First-principles data

Calculations on HfSc3Zn2Al6 (#160) with r²SCAN yield a volume of the unit cell (hexagonal axes) of 624.1 Å³ and a number of formula units Z of 3.